Calculated properties

Formula  Symmetry  System  Functional  Remark  Result
orthorhombic TaRb3Po2S2  Fmm2, no. 42  -  r2SCAN+rVV10  -  EFG V_zz (S) -1.89 ×10²¹ V/m²; S quadrupolar asymmetry parameter η_Q 0.71; S quadrupolar coupling constant C_Q (absolute value) 3.17 MHz; highest S NQR frequency 1.72 MHz
tetragonal Sn3Pd4ScSr2  P-4m2, no. 115  -  r2SCAN meta-GGA  -  wavelength at the reflectance minimum 520 nm; R_min at the reflectivity dip 46 %
tetragonal ZnRhTa  P4/nmm, no. 129  -  r2SCAN meta-GGA  -  cell volume per atom 15 A^3/atom
trigonal WAl2Sr3O9  P-3m1, no. 164  -  r2SCAN meta-GGA  -  u_rms of O along c at 298 K 0.077 angstrom; root-mean-square displacement of oxygen perpendicular to the c axis at 298 K 0.076 angstrom
orthorhombic SnIn2Ir3Y3  Amm2, no. 38  -  r2SCAN meta-GGA  -  unscreened Drude plasma energy 3.24 eV; smallest eigenvalue of the unscreened plasma frequency tensor 2.44 eV; lowest bulk plasmon energy 14.33 eV; solar absorptance of an opaque sample 44 %; visible light transmission (VLT) through a 10 nm film 31 %; spectral extent of optical hyperbolicity 0.00 eV
monoclinic Mn2Ca2C2N  C2/m, no. 12  -  r2SCAN meta-GGA  -  E_f -0.4 eV atom⁻¹
InPrO3 perovskite  -  Cl replacing O, site 4c at 0.45 0.25 0.62  HSE06 hybrid DFT  4f levels left out  (+1/0) thermodynamic transition level above the valence band edge 4.19 eV; (+1/0) thermodynamic transition level below the conduction band edge 0.01 eV
cubic Ga2Ni21B6  Fm-3m, no. 225  -  r2SCAN meta-GGA  -  bulk modulus K 241 GPa
Ti2O  Cmcm  -  r2SCAN meta-GGA  metallic, and in good metals electrons carry most of the heat  carrier thermal conductivity at 300 K according to the Wiedemann–Franz law 24 W/m-K; K/μ 1.87; longitudinal speed of sound 7.88 km/s; transverse wave speed c_T 4.41 km/s; average sound speed v_avg 4.91 km/s; θ_Debye 638 K; theoretical minimum κ_L 1.8 W/m-K
MoTeS4  P2/m  +3% biaxial strain in the (100) plane  DFT-LDA  -  net magnetization 0.2 Bohr magnetons per atom
monoclinic Al2Be2Mg2Te7  C2, no. 5  -  HSE06 hybrid DFT  -  computed smallest direct band-gap energy E_g,dir 3.01 eV
Ti on CdZnTe2(001)  -  -  r2SCAN with HSE06 band edges  this method failed a lab check: a barrier's change between two contacts on one III–V crystal; this method failed a lab check: a barrier's change between two nitrides or other such compounds on Si or Ge  Φ_Bn 0.90 eV; Φ_Bp 0.58 eV
hexagonal Ti3AlC2(0001) contact on orthorhombic MgGeN2(120)  -  -  r2SCAN+rVV10 with HSE06 band edges  this method failed a lab check: a barrier's change between two metals on one substrate  Φ_Bn 1.11 eV; Φ_Bp 3.06 eV
hexagonal Hg2NaO2I  P6222, no. 180  free holes  HSE06 + SOC  -  thermopower S with 1e+18 carriers/cm³ at 300 K 630 uV/K; thermopower S with 1e+19 carriers/cm³ at 300 K 432 uV/K; thermopower S with 1e+20 carriers/cm³ at 300 K 238 uV/K; thermopower S with 1e+21 carriers/cm³ at 300 K 60 uV/K
Ti2TaSi2  P4/mbm  -  r2SCAN meta-GGA  -  small-sphere absorption in water over the 400–700 nm range 14 μm²/μm³; small-sphere absorption in water over the 700–1350 nm range 5.1 μm²/μm³
triclinic C16H12O5  P-1, no. 2  -  r2SCAN+rVV10  -  electron density-of-states effective mass 3.3 m0; conduction band effective density of states N_c at 300 K 1.5e+20 per cm³; energy separation between the two lowest conduction bands 0.42 eV; hole effective mass 4.0 m0; m_dh* 5.0 m0; effective density of states in the valence band at 300 K 2.8e+20 per cm³
orthorhombic TiTb2O5  -  -  r2SCAN meta-GGA  -  rms displacement u_rms of Tb along [100] at T = 298 K 0.066 angstrom; root mean square displacement (RMSD) of Tb along the crystallographic b axis at 298 K 0.060 angstrom; u_rms of Tb along c at 298 K 0.064 angstrom; rms displacement u_rms of Ti along [100] at T = 298 K 0.058 angstrom; root mean square displacement (RMSD) of Ti along the crystallographic b axis at 298 K 0.061 angstrom; u_rms of Ti along c at 298 K 0.059 angstrom
Cu2CdSiTe2S2  Fmm2  -  HSE06 hybrid DFT  -  computed bandgap 1.2 eV
monoclinic ordered TlBr0.8I0.2  C2/m, no. 12  -1.5% biaxial strain in the (001) plane  GW (G₀W₀@PBEsol)  -  computed smallest valence-to-conduction band gap at the same k-point 2.971 eV
tetragonal TaTi2Ge2  P4/mbm, no. 127  (201) surface plane  r2SCAN meta-GGA  -  work function Φ 4.5 eV
orthorhombic Ga3AuV12  Pmmm, no. 47  -  r2SCAN meta-GGA  -  E_f -0.2 eV atom⁻¹
orthorhombic VMgO3  Cmcm, no. 63  -  SevenNet-0 (machine-learned potential)  without LO-TO splitting  ω_max(Γ) 932 cm⁻¹
Sr2Pt7In12  P-6  -  r2SCAN meta-GGA  -  plasma energy 3.82 eV; rms band velocity at the Fermi level 6.28 ×10⁵ m/s; ρ·λ 22.2 ×10⁻¹⁶ Ω m²; smallest principal plasma frequency 2.81 eV; maximum Drude plasma frequency 5.29 eV; ρλ product along the best axis 12.2 ×10⁻¹⁶ Ω m²
LaAgSeTe  R-3m  -  mBEEF  -  electron band mass 0.68 m0
monoclinic CaSb2H2F14  P21/c, no. 14  -  r2SCAN shifted to the HSE06 gap  -  long-wavelength refractive index 1.39; ion-clamped dielectric constant 1.94; n at 589 nm 1.40; static electronic birefringence 0.013; birefringence at 589 nm 0.014; Abbe number 90
Au5Sb  P-62m  -  r2SCAN meta-GGA  -  average imaginary part of the interband relative permittivity (800–2500 nm) 46
monoclinic BeCdSe2  Cm, no. 8  electrons in the conduction band  HSE06 + SOC  -  maximum PF/τ at 300 K 1.7 ×10¹⁰ W/(m K² s); maximum PF/τ at 600 K 4.6 ×10¹⁰ W/(m K² s); maximum PF/τ at 900 K 8.2 ×10¹⁰ W/(m K² s)
rhombohedral Bi2Rb6O  R-3, no. 148  -  r2SCAN meta-GGA  -  E_f -0.6 eV atom⁻¹
NaCu2VSe4  P-42m  -  PET-MAD-S 1.6 (machine-learned potential)  -  elastic stiffness coefficient c44 1.26 GPa; Hill-averaged Poisson ratio 0.359
Ba4Zn3Ga2  C2/m  -  r2SCAN meta-GGA  -  Bader partial charge averaged over Ba sites 0.86 e; Bader partial charge averaged over Zn sites -0.67 e; Bader partial charge averaged over Ga sites -0.72 e
trigonal BiCr2Te6  P-31m, no. 162  no spin  DFT-LDA  -  density of states N(E) averaged over approximately E_F ± 0.4 eV 1.152 states/eV per atom; energy relative to the FM-initialized state 500.7 meV per Cr atom
tetragonal InTc2Hf3  P4/mmm, no. 123  -  r2SCAN meta-GGA  -  indium 5p occupation number per atom 2.4; barycentre of the filled part of the In 5p band referenced to the Fermi energy -2.95 eV